Computed values

With r2SCAN, we obtain for CaAu2(SO4)4 [C2/m] (at a temperature of 300 K) an upper cut-off frequency enclosing 50% of the integrated spectral thermal conductivity κ(ω) of 50 cm⁻¹ and an upper cut-off frequency enclosing 90% of the integrated spectral thermal conductivity κ(ω) of 335 cm⁻¹.
With r²SCAN+U, we obtain for CoTeO3 [Pnma] (at a temperature of 600 K) an upper cut-off frequency enclosing 50% of the integrated spectral thermal conductivity κ(ω) of 58 cm⁻¹ and an upper cut-off frequency enclosing 90% of the integrated spectral thermal conductivity κ(ω) of 270 cm⁻¹.
With r²SCAN+rVV10, we obtain for LaMg3Sb3 [R-3] (at a temperature of 600 K) an upper cut-off frequency enclosing 50% of the integrated spectral thermal conductivity κ(ω) of 33 cm⁻¹ and an upper cut-off frequency enclosing 90% of the integrated spectral thermal conductivity κ(ω) of 81 cm⁻¹.
Calculations on GaCrSe3 [Pnma] (at a temperature of 600 K) with r2SCAN yield an upper cut-off frequency enclosing 50% of the integrated spectral thermal conductivity κ(ω) of 39 cm⁻¹ and an upper cut-off frequency enclosing 90% of the integrated spectral thermal conductivity κ(ω) of 91 cm⁻¹.
Calculations on ordered Cd0.75Zn0.25O [P-43m] (at a temperature of 300 K) with r2SCAN yield an upper cut-off frequency enclosing 50% of the integrated spectral thermal conductivity κ(ω) of 52 cm⁻¹ and an upper cut-off frequency enclosing 90% of the integrated spectral thermal conductivity κ(ω) of 107 cm⁻¹.
With r2SCAN, we obtain for SrLu2O4 [Cmcm] (at 300 K) an upper cut-off frequency enclosing 50% of the integrated spectral thermal conductivity κ(ω) of 73 cm⁻¹ and an upper cut-off frequency enclosing 90% of the integrated spectral thermal conductivity κ(ω) of 164 cm⁻¹.
Calculations on ordered Sr0.8Ca0.2F2 [I4/m] (at a temperature of 300 K) with r2SCAN yield an upper cut-off frequency enclosing 50% of the integrated spectral thermal conductivity κ(ω) of 62 cm⁻¹ and an upper cut-off frequency enclosing 90% of the integrated spectral thermal conductivity κ(ω) of 205 cm⁻¹.
Calculations on ZnBeS2 [R3m] (at 600 K) with r2SCAN yield an upper cut-off frequency enclosing 50% of the integrated spectral thermal conductivity κ(ω) of 71 cm⁻¹ and an upper cut-off frequency enclosing 90% of the integrated spectral thermal conductivity κ(ω) of 205 cm⁻¹.
Calculations on MnGeO4 [Cmmm] (at a temperature of 600 K) with r²SCAN+U yield an upper cut-off frequency enclosing 50% of the integrated spectral thermal conductivity κ(ω) of 142 cm⁻¹ and an upper cut-off frequency enclosing 90% of the integrated spectral thermal conductivity κ(ω) of 339 cm⁻¹.
With r2SCAN, we obtain for Cu2MgSiSeS3 [Cm] (at a temperature of 300 K) an upper cut-off frequency enclosing 50% of the integrated spectral thermal conductivity κ(ω) of 35 cm⁻¹ and an upper cut-off frequency enclosing 90% of the integrated spectral thermal conductivity κ(ω) of 79 cm⁻¹.
With r²SCAN+rVV10, we obtain for PtP2S6 [C2] (at a temperature of 600 K) an upper cut-off frequency enclosing 50% of the integrated spectral thermal conductivity κ(ω) of 46 cm⁻¹ and an upper cut-off frequency enclosing 90% of the integrated spectral thermal conductivity κ(ω) of 83 cm⁻¹.
Calculations on Ca2TeO5 [C2/c] (at a temperature of 600 K) with r2SCAN yield an upper cut-off frequency enclosing 50% of the integrated spectral thermal conductivity κ(ω) of 70 cm⁻¹ and an upper cut-off frequency enclosing 90% of the integrated spectral thermal conductivity κ(ω) of 335 cm⁻¹.